{"formula": "YWN3", "sg": "P21/m", "case": "interstitial N", "xc": "r2SCAN with HSE06 band edges", "remark": "further charges may be stable", "ε(1+/3+) − Ev [eV]": 0.92, "Ec − ε(1+/3+) [eV]": 1.47, "ε(0/1+) − Ev [eV]": 1.24, "Ec − ε(0/1+) [eV]": 1.14, "ε(1−/0) − Ev [eV]": 1.31, "Ec − ε(1−/0) [eV]": 1.07}
{"formula": "AlPt4Sr2Zn3", "sg": "P-4m2, no. 115", "xc": "r²SCAN", "compression modulus [GPa]": 102}
{"formula": "AuNi3Sn6", "sg": "R-3m, no. 166", "xc": "r²SCAN", "G-modulus [GPa]": 41.9, "Young's modulus E [GPa]": 110, "ν": 0.31, "ρ [g/cm³]": 9.07, "bulk modulus [GPa]": 96.5, "universal anisotropy index A^U": 0.24}
{"formula": "Cr4MnTe8Zn", "sg": "F-43m, no. 216", "xc": "HSE06", "high-frequency relative permittivity": 11.5, "n": 3.38, "double refraction": 0.000, "normal-incidence reflectance below the band gap": 0.296, "electronic polarisability [Å³ per formula unit]": 68.8}